hcp Co by EAM (force field) => unit cell volume (2 atoms) 22.27 Å³
NaHSe (Amm2) by r2SCAN+rVV10 (remark: doubtful: this method may have relaxed the cell to another structure than the given one) => conventional cell volume (6 atoms) 115.7 Å³
La2In2Si (Cmcm) by DFT-r2SCAN => unit-cell volume 566.8 Å³, number of formula units Z 4
Ba<sub>2</sub>Cu<sub>3</sub>Ag (Pmm2) by DFT-r2SCAN => volume of the conventional unit cell 155.5 Å³, number of formula units Z 1, volume per atom 25.92 Å³
C<sub>3</sub>H<sub>12</sub>NNaO<sub>8</sub>P<sub>2</sub> (P-1) by r2SCAN+rVV10 => unit-cell volume 473.6 Å³, number of formula units Z 2
TlCuHfS<sub>3</sub> (Cmcm) by r2SCAN+rVV10 => cell volume 501.8 Å³, number of formula units Z 4
BaMgPH (P6<sub>3</sub>mc) by PET-OMAD-S+D3(BJ) (machine-learned potential) => unit cell volume (Z = 2) 172.0 Å³, volume per atom 21.50 Å³
IrNiSi (F-43m) by vdW-DF-cx => volume of the conventional unit cell 168.0 Å³, number of formula units Z 4